scandium chromium sulfide Sc$_{6}$CrS$_{8}$ (space group I4/mmm) by r2SCAN => EFG tensor eigenvalue V$_{zz}$ for Cr -6.08 ×10²¹ V/m², Cr-site field-gradient asymmetry parameter 0.00, magnitude of e²qQ/h at the Cr site 22.0 MHz, highest NQR transition frequency for Cr 11.0 MHz
LiZn2ScSe4 (space group I-42m), at 0.5 GPa by r2SCAN (remark: without LO-TO splitting) => top zone-centre optical mode 358 1/cm
Sr$_{2}$Bi intermetallic (space group I4/mmm), positive charge carriers (holes) by HSE06+SOC => thermopower at 600 K for a doping level of 1e+18 cm⁻³ -15 uV/K, thermopower at 600 K for a doping level of 1e+19 cm⁻³ -13 uV/K, thermopower at 600 K for a doping level of 1e+20 cm⁻³ 4 uV/K, thermopower at 600 K for a doping level of 1e+21 cm⁻³ 50 uV/K
O$_{14}$P$_{5}$Y (space group C2/c) by r2SCAN => single-axis rms displacement u$_{rms}$ (Y, 298 K) 0.073 Å, single-axis rms displacement u$_{rms}$ (P, 298 K) 0.078 Å, single-axis rms displacement u$_{rms}$ (O, 298 K) 0.109 Å
GaPbO3 (space group P-31m) by LDA => volume 15.1 Å³ per atom
Cr23C6 (space group Fm-3m) by r2SCAN => Young's modulus E 255 GPa
HgMnGa4Se8 (space group C2) by r2SCAN+rVV10 => m*$_{DOS}$ (electrons) 0.17 m0, effective density of states at the conduction band edge at 300 K 1.8e+18 cm⁻³, gap to the next-higher conduction band in the same spin channel 0.72 eV, hole effective mass 2.2 m0, density-of-states mass m$_{d}$* for holes 5.3 m0, effective DOS N$_{v}$ (T = 300 K) 3.1e+20 cm⁻³
TiTa5Re10N24 (space group P-1) by r2SCAN => total magnetic moment per atom 0.00 Bohr magnetons per atom
strontium gallium aluminum selenide Sr$_{2}$GaAlSe$_{5}$ (space group Cmc2$_{1}$), Mg$_{\mathrm{Al}}$ defect, growth conditions most conducive to defect formation by r2SCAN+rVV10 with HSE06 band edges (remark: further charges may be stable) => formation energy (E$_{F}$ = E$_{g}$/2) -0.50 eV
CdCu$_{2}$GeSe$_{2}$Te$_{2}$ (space group Fmm2), v$_{\mathrm{Cu}}$ defect, growth conditions most conducive to defect formation by r2SCAN+rVV10 with HSE06 band edges => formation energy (charge 0, Fermi level at VBM) 0.32 eV, formation energy (charge -1, Fermi level at VBM) 0.35 eV
Ag$_{6}$ZnGa intermetallic (space group P4/mmm), (113)-oriented surface by r2SCAN => surface energy per unit area 0.91 J/m2
lithium thallium technetium fluoride LiTlTcF$_{6}$ (space group P$\bar{3}$1c) by HSE06 => theoretical minimum vertical gap between the valence and conduction bands 4.25 eV